Simulation summary

## SnSeTe (P-3m1, trigonal), under biaxial strain of +1.5% in the (0001) plane
rVV10 results
lowest optical phonon at the zone centre (negative if imaginary): 34.09 cm⁻¹

## GaAgNiLa (R3m, rhombohedral), lattice parameters set to LaNiCuGa values
SevenNet-0 (machine-learned potential) results
lowest optical phonon at the zone centre (negative if imaginary): 91.17 cm⁻¹

## Zr2HfGeO8 (Cmm2, orthorhombic)
GGA-PBEsol results
lowest optical phonon at the zone centre (negative if imaginary): 64.78 cm⁻¹
mean electronic relative permittivity: 5.002
long-wavelength refractive index (mean over directions): 2.236

## NiAs-type CuSn, +2.4% biaxial strain parallel to (10-10), zero out-of-plane strain
r²SCAN results
lowest optical phonon at the zone centre (negative if imaginary): 96.05 cm⁻¹

## IrCoCuAl (F-43m)
HISS results
lowest optical phonon at the zone centre (negative if imaginary): 170.9 cm⁻¹

## rock-salt ScSe (Fm-3m), +2% biaxial strain in the (001) plane, other dimensions held
GGA-PBEsol results
lowest optical phonon at the zone centre (negative if imaginary): 215.1 cm⁻¹

## SnPb3Te4 (Cmmm, orthorhombic)
GGA-PBEsol results
lowest optical phonon at the zone centre (negative if imaginary): 23.80 cm⁻¹
mean lattice thermal conductivity at 300 K: 1.948 W/(m K)
mean lattice thermal conductivity at 300 K with a single isotope of each element: 1.955 W/(m K)

## In2CuCo3 (P3m1, trigonal)
SevenNet-0 (machine-learned potential) results
lowest optical phonon at the zone centre (negative if imaginary): 48.40 cm⁻¹

## ScNbO4 (scandium niobate) (Pnc2, orthorhombic)
r²SCAN results
lowest optical phonon at the zone centre (negative if imaginary): 154.0 cm⁻¹

## Al5Mn2V (I4/mmm, tetragonal)
SevenNet-l3i5 (machine-learned potential) results
lowest optical phonon at the zone centre (negative if imaginary): 142.8 cm⁻¹

## Al2SiTe (I-42d, tetragonal), sheared by +0.75% between the [001] and [100] axes
r²SCAN results
lowest optical phonon at the zone centre (negative if imaginary): 81.07 cm⁻¹

## CoCu2 (P-3m1, trigonal)
SevenNet-l3i5 (machine-learned potential) results
lowest optical phonon at the zone centre (negative if imaginary): 81.56 cm⁻¹

## ilmenite-type zinc metasilicate (R-3, rhombohedral)
MACE-MPA-0 (machine-learned potential) results
lowest optical phonon at the zone centre (negative if imaginary): 127.7 cm⁻¹

## Zn2HgCdSe4 (P-42m, tetragonal)
Stillinger-Weber (force field) results
lowest optical phonon at the zone centre (negative if imaginary): 81.65 cm⁻¹

## GeO (germanium monoxide) (P63mc, hexagonal)
rVV10 results
lowest optical phonon at the zone centre (negative if imaginary): 29.03 cm⁻¹

## GaAl4N5 (R3m), at 4 GPa
r²SCAN results
remark: doubtful: the differences between the cells may be largely numerical noise or rounding
lowest optical phonon at the zone centre (negative if imaginary): 114.2 cm⁻¹

## L21 InCu2Y
LDA+U results
lowest optical phonon at the zone centre (negative if imaginary): 110.5 cm⁻¹

## AuMoZr2 (P4/mmm, tetragonal)
HSEsol results
lowest optical phonon at the zone centre (negative if imaginary): 95.23 cm⁻¹

## AgZrPO5 (C2/c)
GGA-PBEsol results
lowest optical phonon at the zone centre (negative if imaginary): -26.23 cm⁻¹
mean electronic relative permittivity: 4.000
long-wavelength refractive index (mean over directions): 2.000

## Hf3TiSe8 (C2/m)
r²SCAN results
lowest optical phonon at the zone centre (negative if imaginary): 46.93 cm⁻¹

## Cd3MgTe4 (Pmm2, orthorhombic)
r²SCAN results
lowest optical phonon at the zone centre (negative if imaginary): 33.77 cm⁻¹

## CdKP (P63/mmc, hexagonal)
vdW-DF results
lowest optical phonon at the zone centre (negative if imaginary): 50.15 cm⁻¹

## SnHf2SSe5 (P3m1, trigonal), [11-20] axis strained by +2.4%, remaining dimensions unchanged
HSE06+D3(BJ) results
lowest optical phonon at the zone centre (negative if imaginary): 21.38 cm⁻¹

## wurtzite ZnS (P63mc), -1% biaxial strain in the (10-10) plane
GGA-PBEsol results
lowest optical phonon at the zone centre (negative if imaginary): 67.07 cm⁻¹
mean lattice thermal conductivity at 300 K: 41.05 W/(m K)
lattice thermal conductivity across the c axis at 300 K: 40.91 W/(m K)
lattice thermal conductivity along the c axis at 300 K: 41.33 W/(m K)
mean lattice thermal conductivity at 300 K with a single isotope of each element: 46.89 W/(m K)
observed: ZnS (cubic, F-43m): thermal conductivity 27 W/(m K) (single crystal, undoped); unstrained ZnS (phase not stated): thermal conductivity 27 W/(m K) (grade ZnS(m)); unstrained ZnS (wurtzite, P63mc): thermal conductivity 27 W/(m K) (in the basal plane)